Simulation summary

SnVO4 (Cmmm), (100) face, top layer O, then SnVO2, from the bulk band edges | HSE | conduction band minimum below the vacuum level: 6.05 eV